When CrTi2ScO6 [R3] is calculated with r2SCAN (remark: doubtful), the formation energy is -3.13 eV/atom.
We ran r²SCAN+U on MnMg6CaO8 [P4/mmm] and found that its formation energy is -2.85 eV/atom.
We ran r2SCAN on Cu2AgPS4 [Pmn2_1] and found that its formation energy is -0.34 eV/atom.
When Y2Sb [I4/mmm] is calculated with r²SCAN+rVV10, the formation energy is -0.96 eV/atom.